Computed values

tetragonal intermetallic Ta4FeRh [P4/mcc, tetragonal]
functional: r2SCAN with spin–orbit coupling
MAE/V: -7.84 MJ/m³
anisotropy energy E_ani: -4.8 meV per magnetic atom
μ₀M_spin: 0.10 T

monoclinic Sc2Tl2TeS6 [C2/m, monoclinic]
functional: r2SCAN+rVV10
mass-specific isochoric heat capacity at 298 K: 0.312 J/g·K

monoclinic palladium germanide Pd5Ge3 [C2/c, monoclinic]
functional: r2SCAN meta-GGA
Pd 4d partial density of states at the Fermi level per eV per Pd atom: 0.23
Ge 4s partial density of states at the Fermi level per eV per Ge atom: 0.058
Ge 4p partial density of states at the Fermi level per eV per Ge atom: 0.36

monoclinic manganese chromium chloride MnCrCl6 [C2, monoclinic]
functional: HSE06 hybrid DFT
calculated energy band gap: 1.53 eV

tetragonal hafnium titanium silicide Hf2Ti3Si4 [P41212, tetragonal], (101)-oriented surface
functional: r2SCAN meta-GGA
workfunction: 4.53 eV

K2IrBr6 [Fm-3m]
functional: HSE06 hybrid DFT
largest magnitude of the magnetisation integrated over one Ir-centred atomic sphere: 0.52 μB

monoclinic C7H5O2I [P21, monoclinic]
functional: r2SCAN+rVV10
B_0: 14 GPa

orthorhombic niobium nickel arsenide NbNiAs [Pnma, orthorhombic], (100)-oriented surface, 6.2 Å film
functional: HISS
calculated energy band gap: 0.00 eV

tetragonal copper magnesium aluminum selenide CuMg2AlSe4 [I-42m, tetragonal], Se vacancy (V_Se)
functional: r2SCAN with HSE06 band edges
(2+/0) CTL above the VBM: 1.02 eV
(2+/0) CTL below the CBM: 1.70 eV
acceptor ionization energy (0/-): 2.34 eV
(0/-) CTL below the CBM: 0.38 eV

trigonal magnesium cadmium oxide Mg2CdO3 [P-3m1, trigonal], O vacancy (V_O), site 2d at 1/3 2/3 0.81, in the growth that favours it most
functional: r2SCAN with HSE06 band edges
remark: further charges may be stable
defect formation enthalpy with the Fermi energy at midgap: 0.96 eV

hexagonal scandium zirconium boride Sc2ZrB6 [P6/mmm, hexagonal]
functional: r2SCAN meta-GGA
3d orbital population per Sc atom (occupied states): 1.8
centre of gravity of the occupied Sc 3d states with respect to the Fermi energy: -2.58 eV
4d orbital population per Zr atom (occupied states): 2.9
centre of gravity of the occupied Zr 4d states with respect to the Fermi energy: -2.97 eV
2p orbital population per B atom (occupied states): 2.5
centre of gravity of the occupied B 2p states with respect to the Fermi energy: -3.75 eV

LiCuSn2Te2Se [P63mc]
functional: HSE06 hybrid DFT
calculated energy band gap: 0.83 eV

B1 CaSe, Ca vacancy (V_Ca)
functional: r2SCAN+rVV10 with HSE06 band edges
(-/2-) CTL above the VBM: 0.84 eV
(-/2-) CTL below the CBM: 2.13 eV

tetragonal silver zinc fluoride Ag3Zn2F7 [I4/mmm, tetragonal], at 16 GPa
functional: vdW-DF3-opt2
calculated energy band gap: 1.05 eV

triclinic gold tin fluoride Au2SnF8 [P-1, triclinic]
functional: r2SCAN with spin–orbit coupling
remark: The undoped crystal's own electrons and holes change the coefficient by 10 μV/K or more up to 10¹⁸ per cm³ at 900 K, and the second set's often at heavier doping and lower temperature too. Those values hang on the gap, and on giving electrons and holes the same relaxation time. r2SCAN usually makes a gap too narrow. HSE06 gives these bands a gap of 3.03 eV; The holes are so heavy that they may hop rather than move in bands, which the calculation assumes
undoped Seebeck coefficient at 900 K: -816 μV/K

orthorhombic MgBa2AsP [Cmc21, orthorhombic], n-type carriers
functional: HSE06 with spin–orbit coupling
peak relaxation-time-normalized power factor at 300 K with S at least 100 μV K⁻¹ in absolute value: 3.6 ×10¹⁰ W/(m K² s)
peak relaxation-time-normalized power factor at 600 K with S at least 100 μV K⁻¹ in absolute value: 11 ×10¹⁰ W/(m K² s)
peak relaxation-time-normalized power factor at 900 K with S at least 100 μV K⁻¹ in absolute value: 26 ×10¹⁰ W/(m K² s)